Calculated properties

According to PET-OMAD-S+D3(BJ) (machine-learned potential), AlLiCs2Cl6 (space group Fm-3m, No. 225) (+1.5% (111) biaxial strain) has an energy relative to the unstrained cell of 2.088 meV/atom and a mean in-plane stress, positive in tension of 0.919 GPa.
According to PET-OMAD-S+D3(BJ) (machine-learned potential), rhombohedral Bi2Se3 (space group R-3m, No. 166) (uniaxial strain ∥ [0001]: -4.5%, transverse dimensions constant) has an energy relative to the unstrained cell of 12.09 meV/atom and a uniaxial stress, positive in tension of -3.349 GPa.
At the r²SCAN level, GaInAsSb (space group Pmm2, No. 25) (uniaxially strained by -1.5% along [100]) shows an energy relative to the unstrained cell of 1.631 meV/atom and a uniaxial stress, positive in tension of -1.228 GPa.
At the r²SCAN level, In3Al2P2Sb3 (space group R3m) (-1.5% uniaxial strain along [1-100]) shows an energy relative to the unstrained cell of 1.249 meV/atom and a uniaxial stress, positive in tension of -1.012 GPa.
At the vdW-DF3-opt1 level, delafossite CuScO2 (space group R-3m, No. 166) (+1.5% (11-20) biaxial strain) shows an energy relative to the unstrained cell of 5.329 meV/atom and a mean in-plane stress, positive in tension of 4.961 GPa.
According to LDA, wurtzite CdS (space group P63mc) (+2% uniaxial strain along [0001], other dimensions held) has an energy relative to the unstrained cell of 3.075 meV/atom and a uniaxial stress, positive in tension of 2.006 GPa.
At the GGA-PBEsol level, c-BN (uniaxial strain ∥ [111]: +3.6%, transverse dimensions constant) shows an energy relative to the unstrained cell of 21.55 meV/atom and a uniaxial stress, positive in tension of 31.50 GPa.
According to GGA-PBEsol, CuAgZnSiSTe3 (space group P1) (+0.8% biaxial strain in the (001) plane) has an energy relative to the unstrained cell of 0.590 meV/atom and a mean in-plane stress, positive in tension of 0.469 GPa.
At the HSE06 level, Mg6Pd2AlGa (space group Pmm2) (-0.5% uniaxial strain along [010]) (remark: doubtful) shows an energy relative to the unstrained cell of 0.197 meV/atom.
At the PET-OMat-S (machine-learned potential) level, NaBC (space group P6_3/mmc, No. 194) (+3% (0001) biaxial strain) shows an energy relative to the unstrained cell of 27.30 meV/atom and a mean in-plane stress, positive in tension of 14.27 GPa.
At the PET-MAD-S 1.6 (machine-learned potential) level, NH4At (space group Imm2, No. 44) (-2% (001) biaxial strain) shows an energy relative to the unstrained cell of 0.777 meV/atom and a mean in-plane stress, positive in tension of -0.351 GPa.
At the r2SCAN+D3(BJ)-ATM level, cubic NbKO3 (uniaxially strained by +0.5% along [001]) shows an energy relative to the unstrained cell of 0.397 meV/atom and a uniaxial stress, positive in tension of 1.984 GPa.